LDA run on PbHgSe2 (R3m) finished: volume of the conventional unit cell (hexagonal axes, 12 atoms) = 367.5 Å³, volume per atom = 30.62 Å³
LDA run on cubic LuIn3 (Pm-3m, cubic) finished: volume of the conventional unit cell (Z = 1) = 88.36 Å³
PBEsol run on trigonal Cd2SSe (P3m1, trigonal) finished: volume of the conventional unit cell = 105.9 Å³, number of formula units Z = 1
PBEsol run on Pb4HgSTe4 (I4mm) finished: volume of the conventional unit cell = 615.7 Å³, number of atoms in the cell = 20
r2SCAN+rVV10 run on C7H4Br2S (P21/m) finished: volume of the conventional unit cell (28 atoms) = 384.1 Å³
HSE06 run on Sr2HfZrO6 (P21/c) finished: volume of the conventional unit cell (20 atoms) = 274.4 Å³
r²SCAN run on rhombohedral Ca3Rh7Ga2 (R-3m, rhombohedral) finished: volume of the conventional unit cell (hexagonal axes, Z = 3) = 620.3 Å³
r2SCAN+U run on monoclinic MnFeSiO4 (P21, monoclinic) finished: volume of the conventional unit cell (28 atoms) = 299.6 Å³
PET-MAD-S 1.6 (machine-learned potential) run on monoclinic MgCd2Te3 (Cc, monoclinic) finished: volume of the conventional unit cell = 831.1 Å³, number of atoms in the cell = 24
SG4 run on rhombohedral NbV2C2 (R-3m, rhombohedral) finished: volume of the conventional unit cell (hexagonal axes, Z = 3) = 163.4 Å³
r²SCAN run on Sc2SiTe (R-3m) finished: volume of the conventional unit cell (hexagonal axes, 12 atoms) = 278.0 Å³
optB88-vdW run on Nb5Ir (Cmmm) finished: volume of the conventional unit cell = 209.4 Å³, number of formula units Z = 2
PBE run on tetragonal Cd2TeSe (P-4m2, tetragonal) finished: volume of the conventional unit cell = 131.6 Å³, number of formula units Z = 1, volume per atom = 32.89 Å³
PET-OMAD-S (machine-learned potential) run on ZnCdSSe (Pmc21) finished: volume of the conventional unit cell (8 atoms) = 187.5 Å³
SevenNet-0 (machine-learned potential) run on orthorhombic Ca2IrO4 (Cmmm, orthorhombic) finished: volume of the conventional unit cell = 205.1 Å³, number of formula units Z = 2
B3LYP run on monoclinic In3GaAlAs5 (Cm, monoclinic) finished: volume of the conventional unit cell = 544.3 Å³, number of formula units Z = 2
r²SCAN run on KPt2N (P4/mmm) finished: volume of the conventional unit cell (4 atoms) = 88.88 Å³
PBE run on ErNi2Ge2 (I4/mmm) finished: volume of the conventional unit cell (Z = 2) = 160.6 Å³
LDA run on tetragonal In4SbAs2P (P-42m, tetragonal) finished: volume of the conventional unit cell = 227.1 Å³, number of atoms in the cell = 8
r2SCAN+rVV10 run on rhombohedral BiMnO3 (R3c, rhombohedral) finished: volume of the conventional unit cell (hexagonal axes, Z = 6) = 362.7 Å³
HISS run on monoclinic OsBiSe (P21/c, monoclinic) finished: volume of the conventional unit cell (Z = 4) = 248.7 Å³
r2SCAN+rVV10 run on Cs3InS3 (C2/m) finished: volume of the conventional unit cell (28 atoms) = 1028 Å³
HSE06 run on tetragonal LiHg2GaSe4 (I-4, tetragonal) finished: volume of the conventional unit cell (16 atoms) = 418.6 Å³
r²SCAN run on cubic Laves phase NaAu2 finished: volume of the conventional unit cell (24 atoms) = 483.1 Å³
B3LYP run on tetragonal Cu8Zn16GaAl7S32 (I-42m, tetragonal) finished: volume of the conventional unit cell (128 atoms) = 2574 Å³, volume per atom = 20.11 Å³
r2SCAN+rVV10 run on (OF2)(PF5) (P1) finished: volume of the conventional unit cell = 121.0 Å³, number of formula units Z = 1, volume per atom = 13.44 Å³
r²SCAN run on rhombohedral In4AlN4As (R3m, rhombohedral) finished: volume of the conventional unit cell (hexagonal axes) = 497.1 Å³, number of formula units Z = 3
LDA run on α-quartz GeO2 (P3221) finished: volume of the conventional unit cell (9 atoms) = 113.5 Å³
r²SCAN run on orthorhombic Nd2Co3Ge5 (Ibam, orthorhombic) finished: volume of the conventional unit cell (40 atoms) = 675.6 Å³, volume per atom = 16.89 Å³
HSE06 run on tetragonal LaPdNiP2 (I-4m2, tetragonal) finished: volume of the conventional unit cell = 163.2 Å³, number of formula units Z = 2
r2SCAN+rVV10 run on Bi2InO2S2Cl (I4mm) finished: volume of the conventional unit cell (Z = 2) = 307.8 Å³
r2SCAN+U run on orthorhombic Li2NiPtO4 (Imma, orthorhombic) finished: volume of the conventional unit cell = 300.5 Å³, number of atoms in the cell = 32